formula	space group	method	result
intermetallic LaNiCuGa	R3m	r2SCAN	mean Bader basin volume (La) 23.8 Å³; mean Bader basin volume (Ni) 16.6 Å³; mean Bader basin volume (Cu) 16.8 Å³; mean Bader basin volume (Ga) 18.5 Å³
strontium magnesium manganese nitride (SrMg₂MnN₄)	Pmn2₁	r2SCAN	mean Bader basin volume (Sr) 17.5 Å³; mean Bader basin volume (Mg) 5.5 Å³; mean Bader basin volume (Mn) 8.0 Å³; mean Bader basin volume (N) 18.0 Å³